DFT results

We ran r²SCAN with HSE06 band edges on the point defect V_Al in Sr6Sc2Al4O15 (C2, no. 5) (4c site (0.19, 0.04, 0.76), most favorable growth conditions for this defect) (remark: further charges may be stable) and found that its defect formation energy ΔHD,q (q = +3, EF = EV) is 0.26 eV, its defect formation energy ΔHD,q (q = +2, EF = EV) is 1.30 eV, its defect formation energy ΔHD,q (q = +1, EF = EV) is 2.47 eV, its defect formation energy ΔHD,q (q = 0, EF = EV) is 4.18 eV, its defect formation energy ΔHD,q (q = -1, EF = EV) is 6.10 eV and its defect formation energy ΔHD,q (q = -2, EF = EV) is 7.92 eV. When Li4CrSbO6 (C2) is calculated with r²SCAN+U, the ratio of bulk to shear moduli (K/G) is 1.54, the longitudinal sound velocity is 6.76 km s⁻¹, the shear sound velocity is 3.99 km s⁻¹, the Debye velocity is 4.42 km s⁻¹, the θ_Debye is 629 K and the minimum phonon thermal conductivity is 1.9 W m⁻¹ K⁻¹. When LiLuCu2As2 (P-3m1, no. 164) is calculated with r²SCAN, the lutetium 5d density of states at the Fermi energy per eV per lutetium atom is 0.11, the lutetium 4f density of states at the Fermi energy per eV per lutetium atom is 0.00, the copper 3d density of states at the Fermi energy per eV per copper atom is 0.018, the arsenic 4s density of states at the Fermi energy per eV per arsenic atom is 0.001 and the arsenic 4p density of states at the Fermi energy per eV per arsenic atom is 0.043. We ran HSE06 on Rb3LiMn2Cl8 (P-3m1) and found that its calculated E_gap is 5.36 eV. We ran r²SCAN on YScS3 (Pnma, no. 62) and found that its highest lattice vibrational frequency is 396 1/cm, its highest LO phonon frequency at Γ is 396 1/cm, its average phonon frequency ⟨ω⟩ is 209 1/cm, its Debye characteristic temperature from the first moment of the phonon spectrum is 401 K, its largest phonon DOS gap is 0 1/cm and its zero-point energy (ZPE) is 38.9 meV atom⁻¹. When RbNiPaSe3 (Cmcm, no. 63) is calculated with r²SCAN+rVV10 shifted to the HSE06 gap, the calculated absorption threshold measured from the band-gap energy is 0.08 eV, the energy at which direct absorption first reaches 10 per micrometre is 1.84 eV, the 589 nm absorption coefficient due to k-conserving transitions is 29 per μm and the photovoltaic efficiency limit of a 0.5 μm film from direct optical transitions is 30.6 %. When Ti8GeSi7 (P-1) is calculated with r²SCAN, the rms atomic displacement of titanium per Cartesian direction at 298 K is 0.062 Å, the rms atomic displacement of germanium per Cartesian direction at 298 K is 0.062 Å and the rms atomic displacement of silicon per Cartesian direction at 298 K is 0.064 Å. When SrAu10Zn2 (Fmmm, no. 69) is calculated with r²SCAN, the magnitude of the Zn quadrupole coupling constant is 10.1 MHz and the highest Zn NQR frequency is 2.98 MHz. When Mn2Ni3As (R-3m, no. 166) is calculated with r²SCAN, the g(EF) is 0.33 per eV per atom. We ran HSE06 on NbNi2Si2 (Fmmm, no. 69) and found that its density of states within about 0.4 eV of the Fermi energy is 0.325 states/eV per atom. We ran r²SCAN on LaCeCuS4 (P21/m) and found that its magnitude of the Cu quadrupole coupling constant is 21.2 MHz and its highest Cu NQR frequency is 11.8 MHz. When LiBrO3 (P21) is calculated with r²SCAN+rVV10, the magnitude of the Br quadrupole coupling constant is 358 MHz and the highest Br NQR frequency is 179 MHz. When CsTl2BrF2 (P2_1/m, no. 11) is calculated with r²SCAN+rVV10, the electron effective mass along the b axis is 0.56 m_0, the electron effective mass at 19° from the c axis is 0.74 m_0 and the effective mass of electrons at an angle of 19° to the normal of the (100) plane is 2.5 m_0. We ran r²SCAN on Mg8InSn4 (Pm-3m, no. 221) and found that its reflectivity at 450 nm is 65 %, its reflectivity at 550 nm is 55 %, its reflectivity at 633 nm is 57 % and its reflectivity at 650 nm is 56 %. When alpha-V2O5 is calculated with r²SCAN+rVV10, the mean phonon frequency ⟨ω⟩ for V atoms is 367 1/cm and the mean phonon frequency ⟨ω⟩ for O atoms is 448 1/cm. When Ac(111) [Fm-3m]/CdBr2(0001) [P6_3mc] [4H polytype] is calculated with r²SCAN+rVV10 with HSE06 band edges (remark: this method failed a lab check: a barrier's change between two metals on one substrate), the ΦBn is 0.56 eV and the ΦBp is 3.33 eV. When Hf2Rh4Pt2B (I4/mmm) is calculated with r²SCAN, the Re εr at 633 nm wavelength is 8.1 and the absorptive part ε2 of the complex permittivity for 633 nm light is 22. When Rb2NiBr5 (I4mm, no. 107) is calculated with r²SCAN, the me* is 2.10 m_0. We ran r²SCAN on GdErO2Se (P3m1, no. 156) and found that its in-plane electron effective mass m*ab is 0.92 m_0 and its electron effective mass along the c axis is 0.84 m_0. We ran r²SCAN on La2ZnSi (Amm2, no. 38) (in the unit cell of La2AlSi) (remark: doubtful) and found that its ρ(300 K) is 137.6 μΩ-cm. When ScMg3Ir8 (P3m1, no. 156) is calculated with r²SCAN, the unscreened free-carrier plasma energy ħω_p is 4.01 eV, the lowest unscreened intraband plasma energy over electric-field directions is 3.41 eV, the lowest plasmon frequency is 16.35 eV, the localized surface plasmon resonance quality factor −ε1/ε2 at 633 nm is 0.07, the solar absorptance αs (opaque) is 36 % and the T_lum (film thickness 10 nm) is 14 %. We ran r²SCAN on CaLaCoNbO6 (P2_1, no. 4) and found that its density ρ is 5.74 g/cc, its decomposition energy (negative if stable) is 8 meV atom⁻¹ and its cohesive energy Ec is 6.37 eV per atom. When Al3NPAs (P3m1, no. 156) (-0.5% (11-20) biaxial strain) is calculated with r²SCAN, the lowest ω_opt(Γ) (< 0 if imaginary) is 85.26 1/cm. When Zr3NiIr2Zn2Ga (Amm2, no. 38) is calculated with r²SCAN, the Drude plasma energy ħΩ_p is 3.32 eV, the √⟨v_F²⟩ is 3.34 ×10⁵ m/s, the ρ0 × λ is 17.2 ×10⁻¹⁶ Ω m², the minimum plasma frequency is 2.49 eV, the ωp,max is 4.52 eV and the ρ × λ (best axis) is 10.5 ×10⁻¹⁶ Ω m². We ran HSE06 on ZrGa2Al3 (P-4m2) and found that its volume per atom is 18.1 Å^3/atom. We ran GGA-PBEsol on the point defect Gd_Zr in scheelite-type ZrGeO4 (on 1 of 4 sublattice sites) and found that its lattice constant a is 4.909 Å, its length of lattice vector c is 10.69 Å, its average of the 8 shortest interatomic distances from the doping site is 2.327 Å and its volumetric strain based on volume per atom is 3.254 %. We ran HSE06 on the (F_O + V_Si) complex in zircon-type ZrSiO4 (remark: F_O–v_Si can rearrange into a lower defect; the host may rearrange around v_Si(-1); v_Si can rearrange into a lower defect) and found that its Eb (F_O^+ + V_Si^- -> (F_O-V_Si)^0, energy released on pairing) is 2.45 eV. When Sc3Mg4Pd4 (Immm, no. 71) is calculated with r²SCAN, the Drude plasma energy ħΩ_p is 4.03 eV, the √⟨v_F²⟩ is 4.71 ×10⁵ m/s, the ρ0 × λ is 15.5 ×10⁻¹⁶ Ω m², the minimum plasma frequency is 3.90 eV, the ωp,max is 4.26 eV and the ρ × λ (best axis) is 13.7 ×10⁻¹⁶ Ω m². We ran r²SCAN+rVV10 on K2ScNpS4 (P2/m, no. 10) and found that its NV (300 K) is 1.1e+19 per cm³, its splitting between the top valence band and the next same-spin band is 0.35 eV and its energy separation between the spin-up and spin-down valence-band maxima is 2.23 eV. We ran r²SCAN+rVV10 on Na2AgPbCl6 (R3, no. 146) and found that its volume per atom is 25.5 Å^3/atom. We ran r²SCAN on Y2Pd3PtAl2 (P3m1, no. 156) and found that its wavelength of the dip in reflectivity is 490 nm and its reflectivity at the dip is 33 %. When Ta6C (P-31m) is calculated with HSEsol, the calculated E_gap is 0.00 eV.